{"compound": "Rb₂KUO₄", "space_group": "C2/m", "method": "r2SCAN+U", "unit cell volume (Z = 2) [Å³]": 297.4, "volume per atom [Å³]": 18.59}
{"compound": "Pd₃Co₃Ni", "space_group": "I4mm", "method": "r2SCAN meta-GGA", "unit cell volume [Å³]": 176.8, "number of atoms in the cell": 14}
{"compound": "Na₄NiPdC₁₂", "space_group": "P4/mmm", "method": "HSE06 hybrid DFT", "unit cell volume (Z = 1) [Å³]": 276.1, "volume per atom [Å³]": 15.34}
{"compound": "ZnCdTe2", "space_group": "Cm", "method": "revPBE0", "unit cell volume [Å³]": 522.3, "number of atoms in the cell": 16}
{"compound": "KAsTe3", "space_group": "P1", "method": "r2SCAN meta-GGA", "unit cell volume (Z = 1) [Å³]": 196.0}
{"compound": "KRbLi₂ZrTe₄", "space_group": "P2", "method": "DFT (PBEsol)", "unit cell volume (Z = 1) [Å³]": 304.8, "volume per atom [Å³]": 33.87}
{"compound": "MgSnS₃", "space_group": "Pnma", "method": "PET-OMAD-S (machine-learned potential)", "unit cell volume [Å³]": 404.4, "number of formula units Z": 4}
{"compound": "Sr₃CaMg₄", "space_group": "P4/mmm", "method": "r2SCAN meta-GGA", "unit cell volume (8 atoms) [Å³]": 284.3, "volume per atom [Å³]": 35.54}
{"compound": "BaSrCr₄O₈", "space_group": "P3̄1m", "method": "PET-OMat-S (machine-learned potential)", "unit cell volume [Å³]": 219.7, "number of formula units Z": 1}
{"compound": "V₂Cu₅Ni", "space_group": "P4̄m2", "method": "SevenNet-l3i5 (machine-learned potential)", "unit cell volume (Z = 1) [Å³]": 98.07}
{"compound": "Na₂LiPSe₄", "space_group": "I4̄", "method": "r2SCAN meta-GGA", "unit cell volume [Å³]": 397.3, "number of formula units Z": 2}
{"compound": "2H-WSe₂", "space_group": "P6₃/mmc", "method": "PBE+D3(BJ)", "unit cell volume (6 atoms) [Å³]": 118.8, "volume per atom [Å³]": 19.80}